r2SCAN gives orthorhombic Pd$_{3}$Si in Pnma (spin-restricted) a density of 9.94 g/cm3, an atomization energy per atom of 4.85 eV/atom and a density of states at the Fermi level of 0.203 per eV per atom. Measurements on Pd3Si (Fe3C type, Pnma) find a density of 10.12 g/cm³.